First-principles data

BiSbTe3 (R3m, No. 160) by r2SCAN+rVV10 -> volume of the unit cell (hexagonal axes) 509.3 Å³, number of formula units Z 3, volume per atom 33.95 Å³
La3O7Ta (C222_1, No. 20) by PBEsol -> cell volume V 655.1 Å³, number of formula units Z 4
La2MgPt2 (C2/m, No. 12) by SG4 -> cell volume (Z = 2) 230.0 Å³
LaO8Rh4 (R-3m, No. 166) by r2SCAN -> volume of the conventional unit cell (hexagonal axes, 39 atoms) 535.1 Å³
GeNi3S2Tl (R-3m, No. 166) by r2SCAN+rVV10 -> cell volume V (hexagonal axes) 323.0 Å³, number of formula units Z 3
Mg2ZnSSe2 (P3m1) by r2SCAN -> volume of the unit cell 287.0 Å³, number of formula units Z 2
La2SnTe3 (P2_1/m, No. 11) by HSEsol -> unit cell volume (12 atoms) 368.5 Å³
K3TaO8 (I-42m) by r2SCAN+D3(BJ)-ATM -> unit cell volume 354.5 Å³, number of formula units Z 2
AlMo3 (P4/mmm) by EAM (force field) (remark: doubtful: it relaxed to a cell whose proportions differ from the given one's by over 8%) -> cell volume 63.95 Å³, number of atoms in the cell 4
CuMnNNi2 (P4/mmm, No. 123) by r2SCAN+rVV10 (remark: not the ground state) -> unit-cell volume 53.41 Å³, number of atoms in the cell 5
Sn2SSe3 (P-6m2) by r2SCAN+D3(BJ) -> unit-cell volume 294.2 Å³, number of formula units Z 2
Os2Al3 (I4/mmm) by LDA -> unit-cell volume (10 atoms) 134.6 Å³
BrCl2Cs4H (P2/m, No. 10) by PBEsol -> unit cell volume (Z = 1) 326.5 Å³, volume per atom 40.81 Å³
BCuF5 (P4/n, No. 85) by r2SCAN+U -> cell volume V 151.6 Å³, number of formula units Z 2, volume per atom 10.83 Å³
ordered In0.5Al0.5N (Pna2_1, No. 33) by r2SCAN -> unit cell volume (16 atoms) 203.5 Å³
CuNi3 (R-3m, No. 166) by r2SCAN -> unit cell volume (hexagonal axes) 128.6 Å³, number of atoms in the cell 12